Compound  Space group  Functional  Total solar absorptance of an opaque surface [%]  Visible light transmission (VLT) through a 10 nm film [%]  Width of the hyperbolic region [eV]  Interband ε_2 averaged over 800–2500 nm
Rb3SnSb3  Cm  r2SCAN+rVV10  68  43  0.00  1.5
Sr3Mn2MoO9  P-3m1  r2SCAN+U  77  71  0.00  6.4
Ba2Pd6GaSb  R-3m  r²SCAN  48  29  0.00  29